First-principles data

KLaFeAmO6 (F-43m) / r2SCAN+U / electron effective mass 1.50 m0
Na2TiSnF8 (Cmmm) / r2SCAN meta-GGA / nearest-neighbour Ti–F distance 1.87 angstrom / nearest-neighbour Sn–F distance 2.19 angstrom / nearest-neighbour Na–F distance 2.25 angstrom
InGa$_{2}$Sn (#123) / r2SCAN meta-GGA / DOS at E$_{F}$ 0.44 per eV per atom
TiNb5Ru10B4 (P4/m) / r2SCAN meta-GGA / reflectance at 450 nm 58 % / reflectance at 550 nm 59 % / reflectance at 633 nm 57 % / reflectance at 650 nm 57 %
RhNiSi3Ge (Cm) / r2SCAN meta-GGA / total energy with respect to the Pm-ordered phase 7.037 meV per atom
CeBr2F (R3m) / r2SCAN+rVV10 / μ$_{0M}$ 0.11 T
SrAuGa$_{6}$ (#123) / HSE06 hybrid DFT / average DOS within approximately ±0.2 eV of the Fermi level 0.216 states/eV per atom
TeAsI (#186) / r2SCAN+D3(BJ) / electron effective mass 0.25 m0
HfTaCo (Fmmm) / r2SCAN meta-GGA / calculated band gap including spin-orbit coupling 0.00 eV
Li$_{4}$Fe$_{3}$TeO$_{12}$ (#3) / r2SCAN+U / largest magnetic moment from the spin density integrated over an atomic sphere 3.28 μ_B
rocksalt silver(I) bromide (#225) / optB88-vdW / polycrystalline shear modulus G 9.94 GPa / orientation-averaged Young's modulus 27.8 GPa / isotropic Poisson's ratio 0.397 / elastic stiffness c11 67.6 GPa / elastic stiffness c12 33.4 GPa / elastic stiffness c13 33.4 GPa [expt.: shear modulus = 8.8 GPa, Young's modulus = 24.7 GPa, Poisson's ratio = 0.399, C11 = 56.3 GPa (bromyrite, single crystal, 299 K), C12 = 33 GPa (rock-salt, single crystal, 300 K)]
amorphous 51.5ZnO–19.8Al$_{2}$O$_{3}$–28.7SnO$_{2}$ (mol%) / r2SCAN+rVV10 (remark: a learned potential made the glass) / material density 4.973 g cm⁻³ / elastic modulus (E) 108.233 GPa / average cation CN 4.647 / bond length averaged over all bonds 1.947 angstrom / formation energy -2.174 eV atom⁻¹
C40 chromium disilicide (#180), As at the Si position (As$_{\mathrm{Si}}$), Δμ at the growth limit of lowest defect ΔH$_{f}$ / r2SCAN with HSE06 band edges / energy of formation for net charge +1 with the electron chemical potential at the VBM 1.11 eV / energy of formation for net charge 0 with the electron chemical potential at the VBM 2.13 eV
HfZrCl$_{8}$ (#5) / r2SCAN+rVV10 / E$_{form}$ -2.14 eV atom⁻¹
LiInS2 (Pna21) / BLYP / E$_{form}$ -1.04 eV atom⁻¹
film of bismuth on In$_{2}$AsP (110) / r2SCAN with HSE06 band edges (remark: this method failed a lab check: a barrier's change between two contacts on one III–V crystal; this method failed a lab check: a barrier's change between two nitrides or other such compounds on Si or Ge) / n-SBH 0.06 eV / p-SBH 0.69 eV
SrScAu$_{2}$ (#225) / r2SCAN meta-GGA / mean Bader basin volume V$_{Bader}$ of Sr 16.7 Å^3 / mean Bader basin volume V$_{Bader}$ of Sc 13.3 Å^3 / mean Bader basin volume V$_{Bader}$ of Au 31.2 Å^3
Ca$_{2}$RhGa$_{3}$ (#166) / r2SCAN meta-GGA / ε$_{2}$ at 0.5 eV excluding the intraband (Drude) term 86 / ε$_{2}$ at 0.75 eV excluding the intraband (Drude) term 44 / ε$_{2}$ at 1 eV excluding the intraband (Drude) term 26 / ε$_{2}$ at 1.25 eV excluding the intraband (Drude) term 27 / ε$_{2}$ at 1.5 eV excluding the intraband (Drude) term 19 / ε$_{2}$ at 2 eV excluding the intraband (Drude) term 12
LaCoF7 (P21/c) / r2SCAN+U / band gap pressure coefficient 2.9 meV/GPa / calculated change in band gap per unit volumetric strain -0.11 eV / calculated a$_{V}$ (lowest direct gap) -0.11 eV / volume dependence of the magnetic moment, ∂ln m/∂ln V 0.22 / K 36.5 GPa
ZrTi$_{4}$N$_{6}$(130) (#63) / DFT (PBEsol) / work function φ 3.33 eV
HfTaTi$_{2}$Se$_{8}$ (#8), neutral interstitial H (H$_{\mathrm{i}}$), supercell size: 36 atoms, reference: pure elements / HSE06+D3(BJ) (remark: doubtful: it includes the strain energy of another functional's geometry) / formation energy E$_{f}$ 0.99 eV
LiMnCl$_{4}$ (#2) / r2SCAN+U+rVV10 / absolute value of the nuclear quadrupole coupling constant of manganese 5.74 MHz / maximum manganese nuclear quadrupole resonance (NQR) frequency 1.67 MHz
FeZn8 (I4/mmm) / r2SCAN meta-GGA / elastic stiffness constant C$_{11}$ 162 GPa / elastic stiffness constant C$_{12}$ 64.9 GPa / elastic stiffness constant C$_{13}$ 81.8 GPa / elastic stiffness constant C$_{33}$ 143 GPa / elastic stiffness constant C$_{44}$ 56.4 GPa / elastic stiffness constant C$_{66}$ 28.8 GPa
BaLaCuTe$_{3}$ (#62) / strained cells' stresses (r2SCAN+rVV10) / input longitudinal modulus for the AMSET calculation 63 GPa